Calculated properties

Formula & Case & Theory & Electronic density of states near the Fermi level (within about 0.2 eV) [states/eV per atom] & Mean Fermi velocity ⟨v_F⟩ [10⁵ m/s] & E(ε) − E(0) [meV atom⁻¹] & σ (uniaxial, tension positive) [GPa] \\
\hline
L12 Cu₃Pt & +1% [110] uniaxial strain & BLYP & 0.426 & 6.197 & 0.326 & 0.989 \\